{"formula": "CaSrRbCl5", "sg": "P21/c", "xc": "r²SCAN+rVV10", "cell volume (32 atoms) [Å³]": 847.4}
{"formula": "Fe2KRbO4", "sg": "I-4", "xc": "r²SCAN", "cell volume [Å³]": 259.4, "number of formula units Z": 2}
{"formula": "HCdOF", "sg": "Pmn21", "xc": "r²SCAN", "cell volume (8 atoms) [Å³]": 92.51}
{"formula": "MgCa3O4", "sg": "Pm-3m", "xc": "PBE+D3", "cell volume (Z = 1) [Å³]": 104.7, "volume per atom [Å³]": 13.09}
{"formula": "ScIn2AlN4", "sg": "Cmmm", "xc": "LDA", "cell volume [Å³]": 176.2, "number of atoms in the cell": 16}
{"formula": "PbSrBa2Te4", "sg": "P2/m", "xc": "r²SCAN", "cell volume (Z = 1) [Å³]": 320.9}
{"formula": "anatase HfO2", "xc": "PBEsol", "cell volume [Å³]": 167.0, "number of formula units Z": 4}
{"formula": "AlGaIn2S6", "sg": "R3", "xc": "MACE-MPA-0 (machine-learned potential)", "cell volume (hexagonal axes) [Å³]": 611.3, "number of formula units Z": 3}
{"formula": "WCoO2F4", "sg": "C2", "xc": "PBE", "cell volume (32 atoms) [Å³]": 501.4}
{"formula": "GaInN2", "sg": "Pmn21", "xc": "PBE", "cell volume (8 atoms) [Å³]": 112.1}
{"formula": "MgBaSi", "sg": "P63/mmc", "xc": "r²SCAN", "cell volume (Z = 2) [Å³]": 183.4, "volume per atom [Å³]": 30.57}
{"formula": "SnMnCu2SSe3", "sg": "Cm", "xc": "HSE06", "cell volume [Å³]": 372.3, "number of formula units Z": 2, "volume per atom [Å³]": 23.27}
{"formula": "InAlPSb", "sg": "Pmc21", "xc": "optB88-vdW", "cell volume (8 atoms) [Å³]": 221.7}
{"formula": "Cu3Ni2Hf", "sg": "Cmmm", "xc": "vdW-DF2", "cell volume (Z = 2) [Å³]": 172.7}
{"formula": "Ca2PtPd", "sg": "P4/mmm", "xc": "TM", "cell volume [Å³]": 83.03, "number of atoms in the cell": 4}
{"formula": "HgCd4S2Se3", "sg": "Cm", "xc": "r²SCAN", "cell volume [Å³]": 552.7, "number of atoms in the cell": 20}
{"formula": "Al5PAs4", "sg": "R3m", "xc": "PBEsol", "cell volume (hexagonal axes) [Å³]": 672.4, "number of atoms in the cell": 30}
{"formula": "CuScKO3", "sg": "Imm2", "xc": "r²SCAN", "cell volume [Å³]": 147.4, "number of atoms in the cell": 12, "volume per atom [Å³]": 12.28}
{"formula": "YAl5", "sg": "P6322", "xc": "r²SCAN", "cell volume (24 atoms) [Å³]": 440.6, "volume per atom [Å³]": 18.36}
{"formula": "Bi4Sb2S3", "sg": "P-3m1", "xc": "r²SCAN+D3(BJ)", "cell volume (9 atoms) [Å³]": 255.3}
{"formula": "FeTlSe2", "sg": "C2/m", "xc": "HSE03", "remark": "not the ground state; doubtful", "cell volume [Å³]": 414.3, "number of formula units Z": 4}
{"formula": "A15 GaV3", "sg": "Pm-3n", "xc": "r²SCAN", "cell volume [Å³]": 107.4, "number of atoms in the cell": 8}
{"formula": "W2Pt4NiSi5", "sg": "Pm", "xc": "SevenNet-l3i5 (machine-learned potential)", "cell volume [Å³]": 178.9, "number of formula units Z": 1}
{"formula": "V2RuFe3O12", "sg": "Cc", "xc": "r²SCAN+U", "cell volume [Å³]": 745.9, "number of atoms in the cell": 72, "volume per atom [Å³]": 10.36}